Crystal, Space group, Method, Bader partial charge averaged over V sites [e], Bader partial charge averaged over As sites [e]
V2As, "Cmce, #64", r2SCAN, 0.76, -1.52